Q: What does DFT (r2SCAN) give for AlLiSe2 (Pna2_1)?
A: The max. principal κL (300 K, BTE, r2SCAN) is 9.85 W/mK.

Task: estimate the hybrid DFT (HSE06) result for GaCoMo (F-43m).
Answer: computed Eg 0.30 eV

Q: What does DFT (r2SCAN) give for AuHf2C (P6_3/mmc)?
A: The bare Drude plasma energy is 4.16 eV, the smallest principal Drude plasma energy ħω_p is 3.59 eV, the lowest volume plasmon energy Ep is 14.65 eV, the −ε′/ε″ (633 nm) is 0.12, the solar absorptance of an opaque sample is 46 % and the visible light transmission (VLT) through a 10 nm film is 40 %.

Q: What does r2SCAN+rVV10 give for Ti2SbSe6 (C2/m)?
A: The Ti 3d electron count per atom (filled states) is 2.6, the band center ε_3d − EF of occupied Ti states is -2.68 eV, the Sb 5s electron count per atom (filled states) is 1.7, the band center ε_5s − EF of occupied Sb states is -9.50 eV, the Sb 5p electron count per atom (filled states) is 2.5 and the Se 4p electron count per atom (filled states) is 4.5.